GGA-PBEsol predicts that cubic ReBe$_{3}$ (#221) has a shear modulus of 81 GPa and a Young's modulus of 213 GPa.
r²SCAN gives Pd3S2 (R32) a shear modulus of 34 GPa and a Young's modulus of 93 GPa.
r²SCAN gives BaSr2RhO6 (P21/c) a shear modulus of 37.4 GPa, a Young's modulus of 99.2 GPa, a Poisson ratio of 0.33, a density of 5.47 g/cm³, a hydrostatic bulk modulus of 94.4 GPa and a universal anisotropy index of 0.46.
r²SCAN+rVV10 predicts that monoclinic CH$_{3}$O$_{3}$PSn (#14) has a shear modulus of 11.9 GPa, a Young's modulus of 29.3 GPa, a Poisson ratio of 0.23, a density of 3.19 g/cm³, a hydrostatic bulk modulus of 16.6 GPa and a universal anisotropy index of 1.6.
r²SCAN gives hexagonal Ta$_{5}$Si$_{3}$B (#193) a shear modulus of 146 GPa, a Young's modulus of 362 GPa, a Poisson ratio of 0.24, a density of 12.7 g/cm³, a hydrostatic bulk modulus of 235 GPa and a universal anisotropy index of 0.01.
r²SCAN gives tetragonal ErMo$_{2}$Al$_{4}$ (#139) a shear modulus of 93.9 GPa, a Young's modulus of 231 GPa, a Poisson ratio of 0.23, a density of 6.51 g/cm³, a hydrostatic bulk modulus of 143 GPa and a universal anisotropy index of 0.25.
r²SCAN gives rhombohedral Au$_{3}$Sb$_{2}$ (#166) a shear modulus of 23.1 GPa, a Young's modulus of 64.3 GPa, a Poisson ratio of 0.39, a density of 12.3 g/cm³, a hydrostatic bulk modulus of 97.5 GPa and a universal anisotropy index of 9.4.
r²SCAN+rVV10 predicts that Ba2InGaS5 (Cmc21) has a shear modulus of 19.7 GPa, a Young's modulus of 52.1 GPa, a Poisson ratio of 0.32, a density of 4.53 g/cm³, a hydrostatic bulk modulus of 48.0 GPa and a universal anisotropy index of 2.4.
r²SCAN+rVV10 gives tetragonal Sr$_{2}$CaPd$_{3}$Bi$_{4}$ (#115) a shear modulus of 17.2 GPa, a Young's modulus of 47.2 GPa, a Poisson ratio of 0.37, a density of 8.39 g/cm³, a hydrostatic bulk modulus of 59.8 GPa and a universal anisotropy index of 0.18.
r²SCAN+U gives cubic Hg$_{2}$Ni$_{3}$TeO$_{8}$ (#212) a shear modulus of 29 GPa and a Young's modulus of 81 GPa.
r²SCAN predicts that cubic Fe$_{7}$Al$_{4}$Ge$_{6}$ (#229) has a shear modulus of 74.6 GPa, a Young's modulus of 190 GPa, a Poisson ratio of 0.27, a density of 6.80 g/cm³, a hydrostatic bulk modulus of 137 GPa and a universal anisotropy index of 0.01.
r²SCAN predicts that rhombohedral Ag$_{3}$Sc$_{3}$HfSe$_{8}$ (#166) has a shear modulus of 16.6 GPa, a Young's modulus of 45.5 GPa, a Poisson ratio of 0.37, a density of 6.03 g/cm³, a hydrostatic bulk modulus of 57.0 GPa and a universal anisotropy index of 5.2.
r²SCAN gives orthorhombic NpO$_{2}$(IO$_{3}$) (#33) a shear modulus of 23.2 GPa, a Young's modulus of 56.4 GPa, a Poisson ratio of 0.21, a density of 6.30 g/cm³, a hydrostatic bulk modulus of 30.6 GPa and a universal anisotropy index of 5.0.
r²SCAN gives orthorhombic Rb$_{2}$Pd$_{3}$S$_{4}$ (#69) a shear modulus of 10.7 GPa, a Young's modulus of 28.2 GPa, a Poisson ratio of 0.32, a density of 4.56 g/cm³, a hydrostatic bulk modulus of 23.0 GPa and a universal anisotropy index of 0.91.
r²SCAN predicts that monoclinic La(SeO$_{3}$)F (#14) has a shear modulus of 26.1 GPa, a Young's modulus of 68.8 GPa, a Poisson ratio of 0.32, a density of 5.19 g/cm³, a hydrostatic bulk modulus of 62.2 GPa and a universal anisotropy index of 0.95.
r²SCAN gives tetragonal SrSmAlO$_{4}$ (#107) a shear modulus of 104 GPa and a Young's modulus of 259 GPa.
r²SCAN gives trigonal La$_{2}$Ni$_{3}$PdGa$_{2}$ (#156) a shear modulus of 32.2 GPa, a Young's modulus of 86.4 GPa, a Poisson ratio of 0.34, a density of 7.69 g/cm³, a hydrostatic bulk modulus of 88.0 GPa and a universal anisotropy index of 0.62.
r²SCAN predicts that monoclinic RuIrS$_{4}$ (#14) has a shear modulus of 121 GPa, a Young's modulus of 297 GPa, a Poisson ratio of 0.22, a density of 7.69 g/cm³, a hydrostatic bulk modulus of 179 GPa and a universal anisotropy index of 0.17.
r²SCAN+rVV10 gives BaSrC3 (P-1) a shear modulus of 27 GPa and a Young's modulus of 70 GPa.
r²SCAN gives triclinic Gd$_{4}$Sc$_{4}$W$_{3}$MoO$_{24}$ (#1) a shear modulus of 80 GPa and a Young's modulus of 207 GPa.
r²SCAN gives rhombohedral Fe$_{2}$Co$_{4}$GaSi (#166) a shear modulus of 117 GPa, a Young's modulus of 298 GPa, a Poisson ratio of 0.28, a density of 8.28 g/cm³, a hydrostatic bulk modulus of 222 GPa and a universal anisotropy index of 0.68.
r²SCAN predicts that H2Si4C4O (R-3m) has a shear modulus of 55 GPa and a Young's modulus of 131 GPa.
r²SCAN gives orthorhombic Zr$_{2}$ZnGa$_{2}$ (#43) a shear modulus of 77.8 GPa, a Young's modulus of 192 GPa, a Poisson ratio of 0.23, a density of 7.20 g/cm³, a hydrostatic bulk modulus of 121 GPa and a universal anisotropy index of 0.05.
r²SCAN+U gives monoclinic La$_{4}$Cu$_{3}$MoO$_{12}$ (#11) a shear modulus of 45 GPa and a Young's modulus of 120 GPa.
r²SCAN predicts that AgAs2CuNa4 (C2/m) has a shear modulus of 19.9 GPa, a Young's modulus of 49.9 GPa, a Poisson ratio of 0.25, a density of 3.96 g/cm³, a hydrostatic bulk modulus of 32.9 GPa and a universal anisotropy index of 1.3.
r²SCAN gives rhombohedral Y$_{2}$CTe (#166) a shear modulus of 59.9 GPa, a Young's modulus of 147 GPa, a Poisson ratio of 0.23, a density of 5.88 g/cm³, a hydrostatic bulk modulus of 90.8 GPa and a universal anisotropy index of 0.14.
r²SCAN gives tetragonal ScPd$_{8}$ (#139) a shear modulus of 54.2 GPa, a Young's modulus of 147 GPa, a Poisson ratio of 0.36, a density of 10.8 g/cm³, a hydrostatic bulk modulus of 173 GPa and a universal anisotropy index of 1.5.
r²SCAN predicts that rhombohedral SrRh$_{12}$Si$_{6}$ (#166) has a shear modulus of 59.9 GPa, a Young's modulus of 161 GPa, a Poisson ratio of 0.34, a density of 8.57 g/cm³, a hydrostatic bulk modulus of 169 GPa and a universal anisotropy index of 1.3.
r²SCAN predicts that Rh2IrO6 (P42/mnm) has a shear modulus of 106 GPa, a Young's modulus of 281 GPa, a Poisson ratio of 0.33, a density of 8.72 g/cm³, a hydrostatic bulk modulus of 269 GPa and a universal anisotropy index of 2.8.
r²SCAN gives orthorhombic LaRhPt (#74) a shear modulus of 52.0 GPa, a Young's modulus of 140 GPa, a Poisson ratio of 0.35, a density of 12.6 g/cm³, a hydrostatic bulk modulus of 153 GPa and a universal anisotropy index of 0.32.
r²SCAN predicts that hexagonal TbNiIn (#189) has a shear modulus of 27.0 GPa, a Young's modulus of 73.8 GPa, a Poisson ratio of 0.37, a density of 9.20 g/cm³, a hydrostatic bulk modulus of 92.4 GPa and a universal anisotropy index of 2.9.
r²SCAN+U predicts that triclinic CuTa$_{12}$Mo$_{11}$O$_{48}$ (#1) has a shear modulus of 81 GPa and a Young's modulus of 216 GPa.